Crystal; Space group; Theory; Result
ScRh3Zn2; P-3m1; r²SCAN; "energy above the convex hull 14 meV/atom; atomization energy per atom 4.58 eV atom⁻¹; density of states at the Fermi level 0.41 per eV per atom; γ_bare 5.82 mJ/(mol K²); density 9.41 g/cm³"
orthorhombic MgAlB14; -; r²SCAN; "C_V,m at 50 K 8 J/(mol K); C_V,m at 100 K 35 J/(mol K); C_V,m at 200 K 118 J/(mol K); C_V,m at 298 K 202 J/(mol K); C_V,m at 600 K 326 J/(mol K); C_V,m at 1000 K 370 J/(mol K)"
YSc2MgC; P4/mmm; r²SCAN; "energy above the convex hull 35 meV/atom; atomization energy per atom 4.66 eV atom⁻¹; density of states at the Fermi level 0.66 per eV per atom; γ_bare 7.75 mJ/(mol K²); density 3.36 g/cm³"
RhPtAl2; P4/mmm; PBEsol+DMFT; electronic specific heat coefficient 2.408 mJ/(mol K²)